DFT results

1. Ga2HgCoSr in P4/mmm: revTPSS unit cell volume (5 atoms) 105.1 Å³, volume per atom 21.02 Å³
2. La3CoN5 in I4/mcm: DFT (r2SCAN) unit cell volume 526.0 Å³, number of atoms in the cell 36
3. Co5SiP2 in Pbam: r2SCAN+rVV10 unit cell volume 172.6 Å³, number of formula units Z 2
4. HgCu2PbS4 in I-42m: hybrid DFT (HSE06) unit cell volume (Z = 2) 356.0 Å³, volume per atom 22.25 Å³
5. Be3LiO3F in R-3m: DFT (r2SCAN) unit cell volume (hexagonal axes) 340.8 Å³, number of atoms in the cell 48
6. Ni2In3 in P-3m1: DFT (r2SCAN) unit cell volume 88.13 Å³, number of atoms in the cell 5
7. D022 VNi3 in I4/mmm: DFT (r2SCAN) unit cell volume (8 atoms) 86.88 Å³, volume per atom 10.86 Å³
8. Nb2Co4AlGa in I-4m2: PET-OMat-S (machine-learned potential) unit cell volume 420.7 Å³, number of atoms in the cell 32